When YNbSe4 in C2/c, no. 15 (+1.5% biaxial strain parallel to (100)) is calculated with MACE-MPA-0 (machine-learned potential), the cell volume per atom is 25.6 Å³/atom.
We ran LAK on SrMgNi2Si2 in P-3m1, no. 164 and found that its calculated energy band gap is 0.00 eV.
We ran r²SCAN+rVV10 on ZnGaPS in Cc (no spin) and found that its density is 4.14 g/cc and its E_coh is 3.50 eV per atom.
We ran DFT-r2SCAN on CsH2ClF8 in P-1, no. 2 and found that its hole effective mass at 11° from the a axis is 16 m0, its hole eff. mass (19° from [011]) is 21 m0 and its hole eff. mass (12° from [01−1]) is 41 m0.
We ran DFT-r2SCAN on BiZn on amorphous HfO2 (remark: a learned potential made the glass) and found that its vacuum work function of the separated metal slab is 4.146 eV and its unrelaxed W_sep is 0.454 J m-2.
We ran DFT-r2SCAN on a (110)-oriented surface of Mg2VN3 in C2/c, no. 15 (top layer Mg, then N and Mg, from the bulk band edges) and found that its valence band maximum below the vacuum level is 3.46 eV.
When Y6TcO12 in R-3, no. 148 is calculated with DFT-r2SCAN, the nearest-neighbour bond length d(Tc–O) is 1.93 Å and the nearest-neighbour bond length d(Y–O) is 2.18 Å.
We ran DFT-r2SCAN on a (11-20)-oriented surface of NdCo12B6 in R-3m, no. 166 (top layer NdCo2B2, then 3 Co) and found that its vacuum work function is 3.80 eV.
We ran DFT-r2SCAN on HfRh4Zn2In in P4/mmm, no. 123 and found that its electric field gradient V_zz at Hf is 0.63 ×10²¹ V/m², its η of the EFG at Hf is 0.00, its magnitude of e²qQ/h at the Hf site is 51.2 MHz, its highest pure quadrupole resonance frequency of hafnium is 11.0 MHz, its electric field gradient V_zz at Rh is -2.82 ×10²¹ V/m² and its η of the EFG at Rh is 0.53.
We ran r²SCAN+rVV10 on ordered CdSe0.5S0.5 in P3m1, no. 156 and found that its dν/dP of the highest-wavenumber mode is 6.9 cm-1/GPa, its γ_i of the highest-frequency mode is 1.50, its lowest Grüneisen parameter among modes from 50 cm-1 upward is 0.8 and its K_0 is 58 GPa.
We ran DFT-r2SCAN on Ca3YSn12 in P4/mmm and found that its mean interband ε″ (800–2500 nm) is 81.
We ran DFT-r2SCAN on La2Au2SnGe in P3m1 and found that its CIE L* is 76, its a* is 5, its b* value is 2 and its colour coordinate C* (CIELAB) is 6.
We ran r²SCAN+rVV10 on Y2S2BrCl in Pmm2, no. 25 and found that its electric field gradient V_zz at Br is -8.37 ×10²¹ V/m², its η of the EFG at Br is 0.16, its magnitude of e²qQ/h at the Br site is 62.5 MHz, its highest pure quadrupole resonance frequency of bromine is 31.4 MHz, its electric field gradient V_zz at Cl is -3.62 ×10²¹ V/m² and its η of the EFG at Cl is 0.79.
We ran DFT-r2SCAN on NbFeB4 in P6/mmm, no. 191 and found that its plasma frequency ω_p is 3.09 eV, its root-mean-square Fermi velocity is 3.26 ×10⁵ m/s, its product of resistivity and mean free path is 17.8 ×10⁻¹⁶ Ω m², its ħω_p,min is 3.02 eV, its largest intraband plasma frequency is 3.21 eV and its resistivity–mean free path product along the best axis is 16.1 ×10⁻¹⁶ Ω m².
We ran DFT-r2SCAN on a (112)-oriented surface of V3B4 in Immm, no. 71 and found that its vacuum work function is 4.72 eV.
When ZrSe2 in P63mc, no. 186 is calculated with HSE06 + spin-orbit coupling, the intrinsic carrier concentration n_i at T = 600 K is 1.9e+16 per cm³ and the intrinsic carrier concentration n_i at T = 900 K is 7.3e+17 per cm³.
We ran DFT-HSE06 on the (100) surface of NaLaNiWO6 in P21/m (ending in 2 O over O and Na, from the bulk band edges) and found that its surface electron affinity (EA) is 2.56 eV.
When La12Co5Bi in Immm, no. 71 is calculated with DFT-r2SCAN, the cell volume per atom is 29.0 Å³/atom.
We ran r²SCAN with HSE06 band edges on V on Ga's site in chalcopyrite GaAlAs2 in I-42d and found that its 0–0 transition energy for hole capture starting from charge state -1 is 1.67 eV, its reorganization energy for hole capture by the q = -1 defect is 0.12 eV, its ⟨ħω⟩ (h⁺ capture, initial q = -1) is 28 meV, its lower limit on the Huang–Rhys factor for hole capture by a center of charge -1 is 4.1, its classical energy barrier for hole capture by multiphonon emission at charge -1 is 5.22 eV and its vertical emission energy for radiative hole capture by the -1 state is 1.55 eV.
When GaAlGeSiAs2 in Pmn21, no. 31 is calculated with DFT-r2SCAN, the κ_L along the highest-κ direction at 300 K (r2SCAN, BTE) is 45.02 W/(m·K).
We ran DFT-r2SCAN on La3PdSi3 in Imm2, no. 44 and found that its ρλ figure of merit along the worst transport axis is 157 ×10⁻¹⁶ Ω m² and its degree of spin polarization of the current is 5 %.
When Ba2Y3Te6 in C2/m is calculated with r²SCAN+rVV10, the formation energy is -1.82 eV per atom.
We ran DFT-r2SCAN on La2Pt3Sn in P63/mmc and found that its ρλ figure of merit along the worst transport axis is 46.0 ×10⁻¹⁶ Ω m².
We ran r²SCAN+rVV10 with HSE06 band edges on Cu vacancy in Cu2CdSnTe3S in Cm and found that its (0/−1) thermodynamic transition level above the valence band edge is 0.03 eV and its (0/−1) thermodynamic transition level below the conduction band edge is 0.69 eV.